| compound | space group | case | theory | result |
|---|---|---|---|---|
| NpCaSr₂O₆ | P2₁/c, No. 14 | - | r2SCAN meta-GGA | B_0 111 GPa |
| Na₂K₃CsAs₂ | P3m1, No. 156 | - | HSE06 hybrid DFT | theoretical minimum direct band gap 0.80 eV; theoretical band gap including spin-orbit coupling 0.73 eV |
| Y₈C₃NS₄ | R3̄m, No. 166 | - | r2SCAN meta-GGA | shear modulus 82.6 GPa; E 200 GPa; Poisson ratio (ν) 0.21; theoretical density 4.95 g cm⁻³; K 115 GPa; universal anisotropy factor A_U 0.13 |
| Ca₂Fr₃At₂Br₅ | I4/mmm, No. 139 | - | r2SCAN+rVV10 | mean Bader basin volume V_Bader of Fr 44.9 Å^3; mean Bader basin volume V_Bader of Ca 13.6 Å^3; mean Bader basin volume V_Bader of At 65.0 Å^3; mean Bader basin volume V_Bader of Br 40.4 Å^3 |
| Sn₂MgSb₂ | Cmc2₁, No. 36 | - | r2SCAN+rVV10 | Sb 5p electron count per atom (filled states) 3.7; DOS-weighted average of E − E_F over occupied Sb 5p states -2.93 eV |
| Ni₆Pd₂CoFe₃ | P4mm, No. 99 | +1% biaxial strain in the (110) plane | EAM (force field) | strain-induced change in total energy 1.668 meV atom⁻¹; mean in-plane stress (negative in compression) 2.239 GPa |
| α-Zn2V2O7 | C2/c | Si on V's site | r2SCAN with HSE06 band edges | number of singly occupied orbitals in the +2 charge state 1; number of singly occupied orbitals in the +1 charge state 0.00; number of singly occupied orbitals in the 0 charge state 1; number of singly occupied orbitals in the -1 charge state 0.00 |
| ThCr2Si2-type Ir₂SmSi₂ | - | - | r2SCAN meta-GGA | Sm 5d electron count per atom (filled states) 2.3; DOS-weighted average of E − E_F over occupied Sm 5d states -3.20 eV; Ir 5d electron count per atom (filled states) 8.1; DOS-weighted average of E − E_F over occupied Ir 5d states -3.81 eV; Si 3p electron count per atom (filled states) 2.8; DOS-weighted average of E − E_F over occupied Si 3p states -4.55 eV |